{"compound": "Hf3CSb", "space_group": "Cmcm", "method": "DFT (r2SCAN)", "elastic constant (C44) [GPa]": 77.0, "elastic constant (C55) [GPa]": 108, "elastic constant (C66) [GPa]": 122}
{"compound": "Ba2CaMnO6", "space_group": "C2/c", "method": "r2SCAN+U", "elastic constant (C11) [GPa]": 191, "elastic constant (C12) [GPa]": 71.4, "elastic constant (C13) [GPa]": 79.5, "elastic constant (C22) [GPa]": 185, "elastic constant (C23) [GPa]": 85.5, "elastic constant (C33) [GPa]": 173}
{"compound": "NiPtZn", "space_group": "Cm", "method": "DFT (r2SCAN)", "elastic constant (C44) [GPa]": 104, "elastic constant (C55) [GPa]": 56.2, "elastic constant (C66) [GPa]": 98.2, "elastic constant (C15) [GPa]": 32.0, "elastic constant (C25) [GPa]": -8.8, "elastic constant (C35) [GPa]": -20.7}
{"compound": "C9H15N5O3", "space_group": "P-1", "method": "r2SCAN+rVV10", "elastic constant (C45) [GPa]": 0.5, "elastic constant (C46) [GPa]": 1.3, "elastic constant (C56) [GPa]": 1.7}
{"compound": "La5AlSe4", "space_group": "I4/m", "method": "r2SCAN+rVV10", "elastic constant (C16) [GPa]": 24.6}
{"compound": "Ba2GdCl7", "space_group": "P21/c", "method": "r2SCAN+rVV10", "elastic constant (C44) [GPa]": 18.4, "elastic constant (C55) [GPa]": 16.7, "elastic constant (C66) [GPa]": 16.4, "elastic constant (C15) [GPa]": 0.3, "elastic constant (C25) [GPa]": -0.5, "elastic constant (C35) [GPa]": 1.2}
{"compound": "Ti2FeNiIr2In2", "space_group": "P-4m2", "method": "DFT (r2SCAN)", "elastic constant (C11) [GPa]": 274, "elastic constant (C12) [GPa]": 101, "elastic constant (C13) [GPa]": 168, "elastic constant (C33) [GPa]": 208, "elastic constant (C44) [GPa]": 85.7, "elastic constant (C66) [GPa]": 13.0}
{"compound": "Co2(AsO4)Cl", "space_group": "P21/m", "method": "r2SCAN+U", "elastic constant (C44) [GPa]": 25.1, "elastic constant (C55) [GPa]": 37.0, "elastic constant (C66) [GPa]": 43.4, "elastic constant (C15) [GPa]": 13.5, "elastic constant (C25) [GPa]": 11.0, "elastic constant (C35) [GPa]": 17.1}
{"compound": "La2ZnIn2", "space_group": "C2/m", "method": "DFT (r2SCAN)", "elastic constant (C46) [GPa]": -0.5}
{"compound": "BaSeF", "space_group": "C2/m", "method": "r2SCAN+rVV10", "elastic constant (C44) [GPa]": 22.6, "elastic constant (C55) [GPa]": 32.4, "elastic constant (C66) [GPa]": 25.2, "elastic constant (C15) [GPa]": 0.0, "elastic constant (C25) [GPa]": -3.5, "elastic constant (C35) [GPa]": -0.5}
{"compound": "Ga4Te3", "space_group": "Pnnm", "method": "r2SCAN+rVV10", "elastic constant (C44) [GPa]": 41.6, "elastic constant (C55) [GPa]": 25.6, "elastic constant (C66) [GPa]": 23.8}
{"compound": "Cu2MgSiTeSe3", "space_group": "Cm", "method": "DFT (r2SCAN)", "elastic constant (C44) [GPa]": 34.7, "elastic constant (C55) [GPa]": 34.6, "elastic constant (C66) [GPa]": 15.9, "elastic constant (C15) [GPa]": 1.3, "elastic constant (C25) [GPa]": -0.5, "elastic constant (C35) [GPa]": 1.2}
{"compound": "La2Pd6Al", "space_group": "P-3m1", "method": "DFT (r2SCAN)", "elastic constant (C11) [GPa]": 191, "elastic constant (C12) [GPa]": 84.6, "elastic constant (C13) [GPa]": 85.3, "elastic constant (C33) [GPa]": 155, "elastic constant (C44) [GPa]": 29.8, "elastic constant (C14) [GPa]": 8.5}
{"compound": "ScHf4N5", "space_group": "I4/m", "method": "DFT (r2SCAN)", "elastic constant (C11) [GPa]": 550, "elastic constant (C12) [GPa]": 146, "elastic constant (C13) [GPa]": 116, "elastic constant (C33) [GPa]": 575, "elastic constant (C44) [GPa]": 150, "elastic constant (C66) [GPa]": 179}
{"compound": "K3SrCe2S6", "space_group": "C2/m", "method": "r2SCAN+rVV10", "elastic constant (C46) [GPa]": 8.4}
{"compound": "Sr4AlTaO8", "space_group": "Cmmm", "method": "DFT (r2SCAN)", "elastic constant (C11) [GPa]": 254, "elastic constant (C12) [GPa]": 90.2, "elastic constant (C13) [GPa]": 65.7, "elastic constant (C22) [GPa]": 247, "elastic constant (C23) [GPa]": 88.4, "elastic constant (C33) [GPa]": 254}
{"compound": "MgAgGa", "space_group": "P-62m", "method": "DFT (r2SCAN)", "elastic constant (C11) [GPa]": 141, "elastic constant (C12) [GPa]": 49.8, "elastic constant (C13) [GPa]": 47.7, "elastic constant (C33) [GPa]": 96.7, "elastic constant (C44) [GPa]": 25.1}
{"compound": "Ca3InP3", "space_group": "Pnma", "method": "DFT (r2SCAN)", "elastic constant (C44) [GPa]": 39.5, "elastic constant (C55) [GPa]": 34.8, "elastic constant (C66) [GPa]": 34.4}
{"compound": "TiTa", "space_group": "P21/m", "method": "DFT (r2SCAN)", "elastic constant (C11) [GPa]": 248, "elastic constant (C12) [GPa]": 110, "elastic constant (C13) [GPa]": 110, "elastic constant (C22) [GPa]": 211, "elastic constant (C23) [GPa]": 106, "elastic constant (C33) [GPa]": 212}
{"compound": "Sr2Pd4AgGe3", "space_group": "P-4m2", "method": "DFT (r2SCAN)", "elastic constant (C11) [GPa]": 125, "elastic constant (C12) [GPa]": 58.6, "elastic constant (C13) [GPa]": 88.9, "elastic constant (C33) [GPa]": 118, "elastic constant (C44) [GPa]": 30.1, "elastic constant (C66) [GPa]": 16.2}
{"compound": "Ti2VC2", "space_group": "Cmcm", "method": "DFT (r2SCAN)", "elastic constant (C11) [GPa]": 457, "elastic constant (C12) [GPa]": 113, "elastic constant (C13) [GPa]": 126, "elastic constant (C22) [GPa]": 415, "elastic constant (C23) [GPa]": 174, "elastic constant (C33) [GPa]": 440}
{"compound": "Sr2NiRhO6", "space_group": "I4/m", "method": "r2SCAN+U", "elastic constant (C11) [GPa]": 236, "elastic constant (C12) [GPa]": 84.7, "elastic constant (C13) [GPa]": 118, "elastic constant (C33) [GPa]": 217, "elastic constant (C44) [GPa]": 39.5, "elastic constant (C66) [GPa]": 65.3}
{"compound": "Ti2Sn3", "space_group": "Cmce", "method": "DFT (r2SCAN)", "elastic constant (C11) [GPa]": 154, "elastic constant (C12) [GPa]": 56.4, "elastic constant (C13) [GPa]": 59.7, "elastic constant (C22) [GPa]": 180, "elastic constant (C23) [GPa]": 53.4, "elastic constant (C33) [GPa]": 188}
{"compound": "ordered Sr0.5Ca0.5Mg3", "space_group": "Amm2", "method": "DFT (r2SCAN)", "remark": "elastically unstable", "elastic constant (C44) [GPa]": -1.2, "elastic constant (C55) [GPa]": 16.4, "elastic constant (C66) [GPa]": 22.3}
{"compound": "UNi2P2", "space_group": "I4/mmm", "method": "DFT (r2SCAN)", "elastic constant (C11) [GPa]": 269, "elastic constant (C12) [GPa]": 65.8, "elastic constant (C13) [GPa]": 113, "elastic constant (C33) [GPa]": 134, "elastic constant (C44) [GPa]": 64.1, "elastic constant (C66) [GPa]": 67.7}
{"compound": "C14H32N2O8P2", "space_group": "P-1", "method": "r2SCAN+rVV10", "elastic constant (C11) [GPa]": 20.1, "elastic constant (C12) [GPa]": 9.0, "elastic constant (C13) [GPa]": 8.7, "elastic constant (C22) [GPa]": 26.9, "elastic constant (C23) [GPa]": 6.4, "elastic constant (C33) [GPa]": 15.5}
{"compound": "Sb2(HPO3)3", "space_group": "P-1", "method": "DFT (r2SCAN)", "elastic constant (C45) [GPa]": -2.1, "elastic constant (C46) [GPa]": 2.8, "elastic constant (C56) [GPa]": -0.8}
{"compound": "ZrCrCo", "space_group": "Amm2", "method": "DFT (r2SCAN)", "elastic constant (C11) [GPa]": 234, "elastic constant (C12) [GPa]": 100, "elastic constant (C13) [GPa]": 71.8, "elastic constant (C22) [GPa]": 176, "elastic constant (C23) [GPa]": 65.1, "elastic constant (C33) [GPa]": 142}
{"compound": "K2Cu2GeS4", "space_group": "P2/c", "method": "DFT (r2SCAN)", "elastic constant (C44) [GPa]": 27.3, "elastic constant (C55) [GPa]": 17.2, "elastic constant (C66) [GPa]": 22.1, "elastic constant (C15) [GPa]": 5.7, "elastic constant (C25) [GPa]": -4.8, "elastic constant (C35) [GPa]": -7.6}
{"compound": "GaAl2Sb3", "space_group": "Cc", "method": "r2SCAN+rVV10", "elastic constant (C46) [GPa]": -8.9}
{"compound": "La4RuPd2", "space_group": "C2/m", "method": "DFT (r2SCAN)", "elastic constant (C44) [GPa]": 11.3, "elastic constant (C55) [GPa]": 20.7, "elastic constant (C66) [GPa]": 25.0, "elastic constant (C15) [GPa]": -5.1, "elastic constant (C25) [GPa]": 2.6, "elastic constant (C35) [GPa]": 2.5}
{"compound": "CrNbSe4S", "space_group": "P21/m", "method": "r2SCAN+rVV10", "elastic constant (C46) [GPa]": -10.3}